Calculated properties

L12 Pt₃In (No. 221) | DFT (PBEsol) | unit cell volume (4 atoms) 63.67 Å³